Computed values

Crystal & Method & Remark & Result \\
\hline
Zr$_{3}$Si(110)/Cd(0001) & r²SCAN+rVV10 & - & interface separation energy 2.39 J m-2; shortest film–substrate distance 2.88 Å; contact potential difference -0.07 eV \\
MgO$_{2}$H$_{2}$(0001)/trigonal Si$_{3}$N$_{4}$(10$\bar{1}$0) & r²SCAN+rVV10 & - & interface separation energy 1.67 J m-2; shortest film–substrate distance 1.01 Å; interfacial dipole shift -3.76 eV \\
R-3m NaLuS2(0001) on P63/mmc MoSe2(0001) & r²SCAN+rVV10 & - & interface separation energy 0.29 J m-2; shortest film–substrate distance 2.83 Å; interfacial dipole shift -1.23 eV \\
SrO(100)/CaHBr(001) & r²SCAN+rVV10 & - & interface separation energy 0.248 J m-2; shortest film–substrate distance 3.43 Å; interfacial dipole shift -0.176 eV \\
NaMgF$_{3}$(001)/LaGaO$_{3}$(001) & r²SCAN+rVV10 & - & interface separation energy 2.08 J m-2; shortest film–substrate distance 1.99 Å; interfacial dipole shift -0.30 eV \\
TiO$_{2}$(112) (I4$_{1}$/amd)/MoO$_{3}$(100) & r²SCAN+rVV10 & - & interface separation energy 0.534 J m-2; shortest film–substrate distance 2.30 Å; interfacial dipole shift 1.11 eV \\
Cmcm AgCuS(010) on R-3m NaErS2(10-14) & r²SCAN+rVV10 & - & interface separation energy 0.49 J m-2; shortest film–substrate distance 2.82 Å; interfacial dipole shift -0.25 eV \\
ZnF$_{2}$(100)/BaS(100), lattice match 2 & r²SCAN+rVV10 & - & interface separation energy 0.939 J m-2; shortest film–substrate distance 2.21 Å; interfacial dipole shift 2.08 eV \\
ZnTe(111)A/CaMg$_{2}$As$_{2}$(0001), lattice match 3 & r²SCAN+rVV10 & - & interface separation energy 0.957 J m-2; shortest film–substrate distance 2.60 Å; interfacial dipole shift 0.774 eV \\
MgSc$_{2}$S$_{4}$(100)/YTaO$_{4}$(001) & r²SCAN+rVV10 & - & interface separation energy 1.23 J m-2; shortest film–substrate distance 2.04 Å; interfacial dipole shift 1.72 eV \\
WN(0001)/CsPbF$_{3}$(100) & r²SCAN+rVV10 & this method failed a lab check: work of separation & interface separation energy 1.06 J m-2 \\
Pt$_{2}$Si(101)/Bi(0001) & r²SCAN+rVV10 & - & interface separation energy 1.35 J m-2; shortest film–substrate distance 2.71 Å; contact potential difference 0.719 eV \\
zinc-blende BN(110)/Pr$_{2}$O$_{2}$Se(0001) & r²SCAN+rVV10 & - & interface separation energy 1.72 J m-2; shortest film–substrate distance 1.50 Å; interfacial dipole shift 2.08 eV \\
RbCl(110)/rhombohedral Al$_{2}$O$_{3}$(01$\bar{1}$2) & r²SCAN+rVV10 & - & interface separation energy 0.534 J m-2; shortest film–substrate distance 2.38 Å; interfacial dipole shift -1.26 eV \\
Au(111)/YCu$_{5}$(0001) & r²SCAN+rVV10 & - & interface separation energy 3.29 J m-2; shortest film–substrate distance 2.65 Å; contact potential difference 0.670 eV \\
Li(110)/Ta$_{2}$B(211), lattice match 2 & r²SCAN+rVV10 & - & interface separation energy 2.36 J m-2; shortest film–substrate distance 2.25 Å; contact potential difference -1.30 eV \\
SrCN$_{2}$(01$\bar{1}$2)/BaO$_{2}$(001) & r²SCAN+rVV10 & - & interface separation energy 0.71 J m-2; shortest film–substrate distance 2.45 Å; interfacial dipole shift -0.04 eV \\
AlInP$_{2}$(001) [zincblende (100)]/BaS(100) & r²SCAN+rVV10 & - & interface separation energy 0.66 J m-2; shortest film–substrate distance 2.54 Å; interfacial dipole shift 1.39 eV \\
CoF$_{2}$(100)/BeSe(110) & r²SCAN+rVV10 & - & interface separation energy 1.13 J m-2; shortest film–substrate distance 1.53 Å; interfacial dipole shift -0.94 eV \\
BaF$_{2}$(111)/PbS(111) & r²SCAN+rVV10 & - & interface separation energy 0.283 J m-2; shortest film–substrate distance 3.10 Å; interfacial dipole shift -0.122 eV \\
Al(100)/monoclinic BiVO$_{4}$(010) & r²SCAN+rVV10 & this method failed a lab check: work of separation & interface separation energy 1.49 J m-2 \\
W(110)/tungsten carbide-structured TaN(10$\bar{1}$0) & r²SCAN+rVV10 & - & work of interfacial separation per unit area 3.62 J m-2; metal–substrate work of adhesion W$_{a}$ (not exceeding 2σ_metal) 3.62 J m-2; contact angle (CA) 94.3 °; equilibrium interface separation d$_{eq}$ 1.82 Å \\
Fm-3m Cu(110) on F-43m InAs(110) & r²SCAN+rVV10 & this method failed a lab check: work of separation & interface separation energy 1.93 J m-2 \\
AlInAs$_{2}$(100) [zincblende (110)]/B$_{2}$O$_{3}$(01$\bar{1}$1) & r²SCAN+rVV10 & - & interface separation energy 0.340 J m-2; shortest film–substrate distance 1.86 Å; interfacial dipole shift -0.273 eV \\